Calculated properties

## InFeKH6 in P312, 57Fe Mössbauer spectroscopy
DFT-r2SCAN results
Fe Mössbauer isomer shift with respect to α-iron: 0.07 mm/s
Fe quadrupole splitting: 0.13 mm/s
Vzz at the Fe nucleus: 0.77 ×10²¹ V/m²
electric field gradient asymmetry η at the iron nucleus: 0.00